r²SCAN with spin-orbit coupling run on Ag2HfTe3 in C2/m finished: E_inv (r2SCAN, negative for inverted bands) = 0.74 eV